Within r²SCAN, Co$_{3}$Ge$_{4}$Si$_{3}$ (space group #229) is found to have a crystallographic density D$_{x}$ of 6.73 g/cm^3, an E$_{hull}$ (compound itself excluded from the hull) of 282 meV atom⁻¹, a cohesive energy E$_{c}$ of 4.38 eV/atom and a N(E$_{F}$) of 0.05 per eV per atom. Within r2SCAN+D4, Sb$_{3}$Zr (space group #26) is found to have a crystallographic density D$_{x}$ of 7.40 g/cm^3, an E$_{hull}$ (compound itself excluded from the hull) of 80 meV atom⁻¹ and a N(E$_{F}$) of 0.33 per eV per atom. Within r2SCAN+U, K2V3O8 (space group P4bm) is found to have a crystallographic density D$_{x}$ of 2.87 g/cm^3 and an E$_{hull}$ (compound itself excluded from the hull) of -16 meV atom⁻¹. melt-quenched amorphous Al$_{0.61}$Si$_{0.39}$O$_{1.071}$N$_{0.416}$ was studied in r2SCAN+rVV10 (remark: a learned potential made the glass), where its dens. equals 2.993 g/cm^3, its Young's modulus of elasticity equals 160.081 GPa, its mean cation coordination number equals 4.297, its mean nearest-neighbour bond distance equals 1.779 Å and its ΔE$_{f}$ equals -2.520 eV/atom. Within r²SCAN, C$_{6}$CuFeN$_{6}$Rb$_{2}$ (space group #139) is found to have a crystallographic density D$_{x}$ of 2.71 g/cm^3. Ca$_{2}$IrNi$_{3}$P$_{4}$ (space group #115) was studied in r²SCAN, where its crystallographic density D$_{x}$ equals 6.47 g/cm^3. Within r2SCAN+rVV10, melt-quenched amorphous Si$_{0.73}$Mg$_{0.27}$O$_{0.356}$N$_{0.916}$ (remark: a learned potential made the glass) is found to have a dens. of 2.927 g/cm^3, a Young's modulus of elasticity of 180.321 GPa, a mean cation coordination number of 4.148, a mean nearest-neighbour bond distance of 1.839 Å and a ΔE$_{f}$ of -1.614 eV/atom. AsS$_{4}$Tm$_{5}$ (space group #71) was studied in r²SCAN, where its crystallographic density D$_{x}$ equals 8.49 g/cm^3, its E$_{hull}$ (compound itself excluded from the hull) equals 3 meV atom⁻¹ and its N(E$_{F}$) equals 0.38 per eV per atom. amorphous Ge22Sb22Se56 was studied in r2SCAN+rVV10 (remark: a learned potential made the glass), where its dens. equals 4.883 g/cm^3, its Young's modulus of elasticity equals 20.356 GPa, its average coordination number Z equals 2.703, its mean nearest-neighbour bond distance equals 2.537 Å and its ΔE$_{f}$ equals -0.159 eV/atom. Within r2SCAN+rVV10, AsGaO$_{5}$Si (space group #1) is found to have a crystallographic density D$_{x}$ of 4.04 g/cm^3 and a cohesive energy E$_{c}$ of 5.33 eV/atom. FeHgSn2 (space group P1) was studied in r²SCAN, where its crystallographic density D$_{x}$ equals 7.46 g/cm^3, its E$_{hull}$ (compound itself excluded from the hull) equals 51 meV atom⁻¹ and its cohesive energy E$_{c}$ equals 2.86 eV/atom. Ca$_{24}$O$_{36}$Ru$_{5}$V (space group #147) was studied in r²SCAN, where its crystallographic density D$_{x}$ equals 4.17 g/cm^3, its E$_{hull}$ (compound itself excluded from the hull) equals 32 meV atom⁻¹ and its cohesive energy E$_{c}$ equals 5.60 eV/atom. Within r²SCAN, Sc$_{2}$Se$_{3}$Y (space group #164) is found to have a crystallographic density D$_{x}$ of 5.35 g/cm^3, an E$_{hull}$ (compound itself excluded from the hull) of 30 meV atom⁻¹, a cohesive energy E$_{c}$ of 5.16 eV/atom and a N(E$_{F}$) of 0.56 per eV per atom. F$_{9}$GeNOTi (space group #19) was studied in r²SCAN, where its crystallographic density D$_{x}$ equals 3.04 g/cm^3, its E$_{hull}$ (compound itself excluded from the hull) equals -29 meV atom⁻¹ and its cohesive energy E$_{c}$ equals 4.34 eV/atom. β-NNbO was studied in r2SCAN+rVV10, where its crystallographic density D$_{x}$ equals 6.39 g/cm^3, its E$_{hull}$ (compound itself excluded from the hull) equals -77 meV atom⁻¹ and its cohesive energy E$_{c}$ equals 6.86 eV/atom. Within PBEsol, C$_{2}$Cr$_{2}$PTa (space group #194) is found to have a crystallographic density D$_{x}$ of 8.96 g/cm^3, an E$_{hull}$ (compound itself excluded from the hull) of 106 meV atom⁻¹ and a N(E$_{F}$) of 0.43 per eV per atom.